BaB2C6 in P6/mmm / r²SCAN / unit-cell volume 121.5 Å³ / number of formula units Z 1